Calculated properties

r2SCAN+U run on chromium(II) orthophosphate [P21/c] finished: distance to the next valence band of its spin = 0.00 eV